r²SCAN+rVV10 with HSE06 band edges gives interstitial selenium in LaBi₃Se₆ in P2₁/m (remark: further charges may be stable) a zero-phonon line for electron capture in charge state -1 of 0.82 eV, a reorganization energy for electron capture by the q = -1 defect of 0.40 eV, an avg. phonon energy (e⁻ capture at q = -1) of 13 meV, a lower-bound Huang-Rhys factor for capture of an electron by the defect with charge -1 of 30.9, a classical energy barrier to non-radiative electron capture by the defect in charge state -1 of 0.11 eV and a free-to-bound emission peak (radiative electron capture, initial q = -1) of 0.42 eV. r²SCAN+rVV10 with HSE06 band edges gives a hydrogen interstitial defect in CsErZnSe₃ in Cmcm a zero-phonon line for electron capture in charge state 0 of 1.80 eV and a reorganization energy for electron capture by the q = 0 defect of 1.41 eV. r²SCAN with HSE06 band edges predicts that a hydrogen interstitial defect in β-silver metavanadate in Cm has an E_ZPL (hole capture, initial charge 0) of 1.64 eV, an E_rel (h⁺ capture at q = 0) of 0.56 eV, a mean phonon energy Eph for capture of a hole by the 0 charge state of 73 meV, a Huang–Rhys factor S (lower bound, hole capture, q = 0) of 7.7, a classical hole capture barrier (q = 0) of 0.52 eV and a luminescence peak if a centre of charge 0 captures a hole radiatively of 1.08 eV. r²SCAN with HSE06 band edges predicts that fluorine on the oxygen site in AuAsO₄ in C2/c (crystallographic site 8f, atomic coordinates (0.02, 0.23, 0.07)) has an E_ZPL (hole capture, initial charge 0) of 1.92 eV, an E_rel (h⁺ capture at q = 0) of 0.93 eV, a mean phonon energy Eph for capture of a hole by the 0 charge state of 52 meV, a Huang–Rhys factor S (lower bound, hole capture, q = 0) of 17.9, a classical hole capture barrier (q = 0) of 0.26 eV and a luminescence peak if a centre of charge 0 captures a hole radiatively of 0.99 eV.